compound & symmetry & method & result \\
\hline
Pd$_6$ZrY & P4/mmm & DFT-r2SCAN & principal component of the electric field gradient at the yttrium site 0.58 ×10²¹ V/m²; EFG asymmetry parameter η at the Y site 0.00; principal component of the electric field gradient at the zirconium site -0.63 ×10²¹ V/m²; EFG asymmetry parameter η at the Zr site 0.00; magnitude of C$_Q$(Zr) 2.69 MHz; highest nuclear quadrupole resonance frequency of zirconium 0.808 MHz \\
Ba8NiAu2Zn & P2/m & DFT-r2SCAN & principal component of the electric field gradient at the nickel site -1.74 ×10²¹ V/m²; magnitude of C$_Q$(Ni) 6.82 MHz; highest nuclear quadrupole resonance frequency of nickel 3.42 MHz; principal component of the electric field gradient at the zinc site 1.98 ×10²¹ V/m² \\
NiLa$_2$Ba & R$\bar{3}$m & DFT-r2SCAN & principal component of the electric field gradient at the barium site -2.79 ×10²¹ V/m²; EFG asymmetry parameter η at the Ba site 0.00; magnitude of C$_Q$(Ba) 15.9 MHz; highest nuclear quadrupole resonance frequency of barium 7.97 MHz; principal component of the electric field gradient at the lanthanum site 3.41 ×10²¹ V/m²; EFG asymmetry parameter η at the La site 0.00 \\
Cr$_2$Tl$_3$LiCl$_9$ & P$\bar{3}$m1 & r2SCAN+U & principal component of the electric field gradient at the lithium site -0.056 ×10²¹ V/m²; EFG asymmetry parameter η at the Li site 0.05; magnitude of C$_Q$(Li) 0.055 MHz; highest nuclear quadrupole resonance frequency of lithium 0.027 MHz; principal component of the electric field gradient at the chromium site -5.37 ×10²¹ V/m²; EFG asymmetry parameter η at the Cr site 0.02 \\
ZnMg$_6$Sb & Amm2 & DFT-r2SCAN & principal component of the electric field gradient at the zinc site -3.32 ×10²¹ V/m²; EFG asymmetry parameter η at the Zn site 0.73; magnitude of C$_Q$(Zn) 9.78 MHz; highest nuclear quadrupole resonance frequency of zinc 2.71 MHz; principal component of the electric field gradient at the antimony site 7.31 ×10²¹ V/m²; EFG asymmetry parameter η at the Sb site 0.66 \\
Pt$_4$Pd$_4$Rh & I4/mmm & DFT-r2SCAN & principal component of the electric field gradient at the rhodium site -0.93 ×10²¹ V/m²; EFG asymmetry parameter η at the Rh site 0.00; principal component of the electric field gradient at the palladium site -0.22 ×10²¹ V/m²; magnitude of C$_Q$(Pd) 3.53 MHz; highest nuclear quadrupole resonance frequency of palladium 1.02 MHz \\
IrAgK$_2$Br$_6$ & R$\bar{3}$ & r2SCAN+rVV10 & principal component of the electric field gradient at the potassium site 0.86 ×10²¹ V/m²; EFG asymmetry parameter η at the K site 0.00; magnitude of C$_Q$(K) 1.26 MHz; highest nuclear quadrupole resonance frequency of potassium 0.630 MHz; principal component of the electric field gradient at the silver site 0.95 ×10²¹ V/m²; EFG asymmetry parameter η at the Ag site 0.00 \\
VPO$_4$F & P$\bar{1}$ & r2SCAN+U & principal component of the electric field gradient at the phosphorus site 1.48 ×10²¹ V/m²; EFG asymmetry parameter η at the P site 0.62; principal component of the electric field gradient at the fluorine site -4.03 ×10²¹ V/m²; EFG asymmetry parameter η at the F site 0.48 \\
RhHfTe4 & P2/m & r2SCAN+rVV10 & principal component of the electric field gradient at the rhodium site 3.80 ×10²¹ V/m²; EFG asymmetry parameter η at the Rh site 0.18; principal component of the electric field gradient at the hafnium site -16.2 ×10²¹ V/m²; EFG asymmetry parameter η at the Hf site 0.01; magnitude of C$_Q$(Hf) 1318 MHz; highest nuclear quadrupole resonance frequency of hafnium 283 MHz \\
Zr$_5$CAs$_3$ & P6$_3$/mcm & DFT-r2SCAN & principal component of the electric field gradient at the carbon site -0.73 ×10²¹ V/m²; EFG asymmetry parameter η at the C site 0.00; principal component of the electric field gradient at the arsenic site 8.15 ×10²¹ V/m²; EFG asymmetry parameter η at the As site 0.69; magnitude of C$_Q$(As) 61.3 MHz; highest nuclear quadrupole resonance frequency of arsenic 33.0 MHz \\
AgRh$_2$Y$_4$ & R$\bar{3}$m & DFT-r2SCAN & principal component of the electric field gradient at the rhodium site 0.46 ×10²¹ V/m²; EFG asymmetry parameter η at the Rh site 0.00; principal component of the electric field gradient at the silver site -0.24 ×10²¹ V/m²; EFG asymmetry parameter η at the Ag site 0.00 \\
LuCeLi$_2$F$_8$ & I$\bar{4}$ & r2SCAN+U & principal component of the electric field gradient at the lutetium site -3.34 ×10²¹ V/m²; EFG asymmetry parameter η at the Lu site 0.00; magnitude of C$_Q$(Lu) 282 MHz; highest nuclear quadrupole resonance frequency of lutetium 60.5 MHz \\